The 151Eu Mössbauer spectrum of Eu2BiS4 (space group Pnma) was studied in r2SCAN meta-GGA, where its mean IS (vs. EuF<sub>3</sub>) equals -6.8 mm/s.